According to r2SCAN, Y8C3Te2 [C2/m] has a hull distance of 88 meV/atom, an atomization energy per atom of 5.35 eV per atom, a DOS(E_F) of 0.56 per eV per atom, a band-structure Sommerfeld coefficient γ_band of 17.2 mJ/(mol K²), a mass per unit volume of 4.92 g/cm3 and a formation energy with SOC of -0.702 eV per atom.
At the r2SCAN level, Mn4ZnSnC2 [P-6m2] shows a hull distance of 102 meV/atom, an atomization energy per atom of 4.10 eV per atom, a DOS(E_F) of 0.35 per eV per atom, a band-structure Sommerfeld coefficient γ_band of 6.56 mJ/(mol K²), a mass per unit volume of 7.11 g/cm3 and a formation energy with SOC of 0.010 eV per atom.
At the r2SCAN level, scandium zirconium rhodium boride (Sc2ZrRh5B2) [P4/mbm] shows a hull distance of 39 meV/atom, an atomization energy per atom of 6.24 eV per atom, a DOS(E_F) of 0.20 per eV per atom, a band-structure Sommerfeld coefficient γ_band of 4.7 mJ/(mol K²) and a mass per unit volume of 8.48 g/cm3.
At the r2SCAN level, the Cr-Rh-Al compound CrRhAl5 [P4/mmm] shows a hull distance of 66 meV/atom, an atomization energy per atom of 4.28 eV per atom, a DOS(E_F) of 0.34 per eV per atom, a band-structure Sommerfeld coefficient γ_band of 5.60 mJ/(mol K²) and a mass per unit volume of 4.38 g/cm3.
At the r2SCAN level, the Ca-Au-Ga compound Ca5Au2Ga2 [Cmce] shows a hull distance of 61 meV/atom, an atomization energy per atom of 3.14 eV per atom, a DOS(E_F) of 0.66 per eV per atom, a band-structure Sommerfeld coefficient γ_band of 14.04 mJ/(mol K²), a mass per unit volume of 5.00 g/cm3 and a formation energy with SOC of -0.594 eV per atom.
At the r2SCAN level, titanium selenide (TiSe) [Pnma] shows a hull distance of 13 meV/atom, an atomization energy per atom of 4.87 eV per atom, a DOS(E_F) of 0.25 per eV per atom, a band-structure Sommerfeld coefficient γ_band of 1.18 mJ/(mol K²) and a mass per unit volume of 5.99 g/cm3.
At the r2SCAN level, a-Zr0.62Nb0.22Si0.06P0.1 (remark: a learned potential made the glass) shows a Fermi-level density of states of 0.89 per eV per atom and a γ_bare of 2.5 ×10⁻⁴ k_B/K per atom.
According to r2SCAN+rVV10, melt-quenched amorphous AlCaBOxNy (Al:Ca:B = 65:19:16, O:N = 95:5) (remark: a learned potential made the glass) has a vibrational entropy (300 K) of 1.74 k_B per atom and a zero-point vibrational energy (ZPVE) of 92.5 meV/atom.
At the r2SCAN+rVV10 level, melt-quenched amorphous Ta0.95Ge0.05O2.475 (remark: a learned potential made the glass) shows a vibrational entropy (300 K) of 2.47 k_B per atom and a zero-point vibrational energy (ZPVE) of 72.0 meV/atom.
According to PBEsol+DMFT, a (010) film of TaIr2 (about 12 Å thick, with Rh for the outermost Ir) has an electronic specific heat coefficient of 4.023 mJ/(mol K²).
At the PBEsol+DMFT level, CaRu2S5O [Cm] shows an electronic specific heat coefficient of 6.957 mJ/(mol K²).
At the r2SCAN level, SrAg3Ge [I4mm] shows a hull distance of 84 meV/atom, an atomization energy per atom of 3.09 eV per atom, a DOS(E_F) of 0.41 per eV per atom, a band-structure Sommerfeld coefficient γ_band of 4.80 mJ/(mol K²) and a mass per unit volume of 7.10 g/cm3.
According to PET-MAD, harmonic, at constant volume, on a structure that the potential relaxed and DFT didn't, YPSe3 [P2_1/c] has a harmonic phonon heat capacity at 298 K calculated with a machine-learned potential of 116.5 J/(mol K).
According to r2SCAN, AuGeS [Pmn21] has a S_vib(50 K) of 15.6 J/(mol K), a S_vib(100 K) of 41.4 J/(mol K), a S_vib(200 K) of 81.9 J/(mol K), a S_vib(298 K) of 109.5 J/(mol K), a S_vib(600 K) of 160.2 J/(mol K) and a S_vib(1000 K) of 198.0 J/(mol K).
At the r2SCAN level, the Y-Co compound Y3Co4 [Immm] shows a hull distance of 22 meV/atom, an atomization energy per atom of 4.57 eV per atom, a DOS(E_F) of 0.23 per eV per atom, a band-structure Sommerfeld coefficient γ_band of 3.85 mJ/(mol K²) and a mass per unit volume of 6.16 g/cm3.
At the r2SCAN level, the Ba-Ag-Ga compound BaAg5Ga7 [Imm2] shows a hull distance of 90 meV/atom, an atomization energy per atom of 2.90 eV per atom, a DOS(E_F) of 0.25 per eV per atom, a band-structure Sommerfeld coefficient γ_band of 7.7 mJ/(mol K²) and a mass per unit volume of 7.74 g/cm3.
At the r2SCAN level, the Pt-Cu-Zn compound Pt2CuZn [I4/mmm] shows a hull distance of 0.0 meV/atom, an atomization energy per atom of 4.60 eV per atom, a DOS(E_F) of 0.33 per eV per atom, a band-structure Sommerfeld coefficient γ_band of 3.08 mJ/(mol K²), a mass per unit volume of 15.63 g/cm3 and a formation energy with SOC of -0.394 eV per atom.
At the r2SCAN+U level, NaFe3(SO4)2(OH)6 [C2] shows a constant-volume heat capacity (Cv, 50 K) of 65 J/(mol K), a constant-volume heat capacity (Cv, 100 K) of 159 J/(mol K), a constant-volume heat capacity (Cv, 200 K) of 296 J/(mol K), a constant-volume heat capacity (Cv, 298 K) of 387 J/(mol K), a constant-volume heat capacity (Cv, 600 K) of 517 J/(mol K) and a constant-volume heat capacity (Cv, 1000 K) of 572 J/(mol K).
According to r2SCAN, the Mn-Cu-Au compound MnCu6Au2 [C2/m] has a hull distance of 40 meV/atom, an atomization energy per atom of 3.78 eV per atom, a DOS(E_F) of 0.32 per eV per atom, a band-structure Sommerfeld coefficient γ_band of 6.84 mJ/(mol K²), a mass per unit volume of 11.54 g/cm3 and a formation energy with SOC of -0.071 eV per atom.
According to PBEsol+DMFT, the Y-Fe-Bi compound Y6FeBi2 [P-62m] (keeping the Y6FeSb2 lattice) has an electronic specific heat coefficient of 26.001 mJ/(mol K²).
At the r2SCAN+rVV10 level, BaAu6Bi2 [Immm] shows a hull distance of 121 meV/atom, an atomization energy per atom of 3.55 eV per atom, a DOS(E_F) of 0.37 per eV per atom, a band-structure Sommerfeld coefficient γ_band of 7.92 mJ/(mol K²), a mass per unit volume of 13.05 g/cm3 and a formation energy with SOC of -0.158 eV per atom.
According to r2SCAN, the La-Pt-Ga compound LaPt2Ga [Pnma] has a hull distance of 0.0 meV/atom, an atomization energy per atom of 5.65 eV per atom, a DOS(E_F) of 0.54 per eV per atom, a band-structure Sommerfeld coefficient γ_band of 5.08 mJ/(mol K²), a mass per unit volume of 11.95 g/cm3 and a formation energy with SOC of -1.084 eV per atom.
According to PBEsol+DMFT, Au2NiRhO4 [R-3m] (2 + 2 superlattice) (remark: doubtful: the k-mesh, or the interpolation on it, may be too coarse) has an electronic specific heat coefficient of 18.064 mJ/(mol K²).
At the r2SCAN level, potassium cadmium oxide (K2Cd2O3) [P2_1/c] shows a constant-volume heat capacity (Cv, 50 K) of 51.8 J/(mol K), a constant-volume heat capacity (Cv, 100 K) of 98.7 J/(mol K), a constant-volume heat capacity (Cv, 200 K) of 140.0 J/(mol K), a constant-volume heat capacity (Cv, 298 K) of 156.1 J/(mol K), a constant-volume heat capacity (Cv, 600 K) of 169.4 J/(mol K) and a constant-volume heat capacity (Cv, 1000 K) of 172.9 J/(mol K).
At the r2SCAN level, Ni4GeSi3 [P2_1/m] shows a hull distance of 23 meV/atom, an atomization energy per atom of 4.97 eV per atom, a DOS(E_F) of 0.26 per eV per atom, a band-structure Sommerfeld coefficient γ_band of 4.96 mJ/(mol K²) and a mass per unit volume of 6.64 g/cm3.
According to r2SCAN+rVV10, La6Sb5P [C2/m] has a hull distance of 23 meV/atom, an atomization energy per atom of 5.12 eV per atom, a DOS(E_F) of 0.07 per eV per atom, a band-structure Sommerfeld coefficient γ_band of 2.0 mJ/(mol K²), a mass per unit volume of 6.07 g/cm3 and a formation energy with SOC of -1.552 eV per atom.
According to PBEsol, In2Te5 [I4/m] has a mean coefficient of linear thermal expansion at T = 300 K of 11.44 10⁻⁶/K, a linear thermal expansion coefficient perpendicular to the c axis at 300 K of 9.687 10⁻⁶/K, an α_c at 300 K of 14.95 10⁻⁶/K, an overall Grueneisen parameter (T = 300 K) of 0.547, a C_p(300 K) of 171.71 J/(mol K) and a 298.15 K entropy of 336.91 J/(mol K).
According to r2SCAN, the Y-Ir-Pt-Ga compound Y2IrPtGa4 [Amm2] has a hull distance of 14 meV/atom, an atomization energy per atom of 4.98 eV per atom, a DOS(E_F) of 0.47 per eV per atom, a band-structure Sommerfeld coefficient γ_band of 8.88 mJ/(mol K²), a mass per unit volume of 9.57 g/cm3 and a formation energy with SOC of -0.920 eV per atom.
According to PBEsol+DMFT, cobalt indium silicide (CoInSi) [P2_1/m] has an electronic specific heat coefficient of 4.872 mJ/(mol K²).
According to r2SCAN+U, magnesium nickel oxide (Mg2NiO3) [Immm] has a constant-volume heat capacity (Cv, 50 K) of 4.8 J/(mol K), a constant-volume heat capacity (Cv, 100 K) of 30.0 J/(mol K), a constant-volume heat capacity (Cv, 200 K) of 84.6 J/(mol K), a constant-volume heat capacity (Cv, 298 K) of 113.4 J/(mol K), a constant-volume heat capacity (Cv, 600 K) of 139.2 J/(mol K) and a constant-volume heat capacity (Cv, 1000 K) of 145.8 J/(mol K).
At the r2SCAN+rVV10 level, Ba3PI2 [C2/m] shows a hull distance of 0.0 meV/atom, an atomization energy per atom of 3.88 eV per atom, a DOS(E_F) of 0.41 per eV per atom, a band-structure Sommerfeld coefficient γ_band of 5.88 mJ/(mol K²), a mass per unit volume of 4.82 g/cm3 and a formation energy with SOC of -1.679 eV per atom.
According to r2SCAN, LaHfTaN3 [P21/m] has a hull distance of 63 meV/atom, an atomization energy per atom of 7.04 eV per atom, a DOS(E_F) of 0.28 per eV per atom, a band-structure Sommerfeld coefficient γ_band of 3.96 mJ/(mol K²), a mass per unit volume of 11.34 g/cm3 and a formation energy with SOC of -1.597 eV per atom.